DFT results

| compound | space group | case | method | (0/2−) transition level above the valence band [eV] | (2−/3−) triple acceptor level above the valence band [eV] |
|---|---|---|---|---|---|
| HfSiO4 | I41/amd, No. 141 | oxygen–hafnium divacancy (V_O–V_Hf) | PBE0 | 2.11 | 5.16 |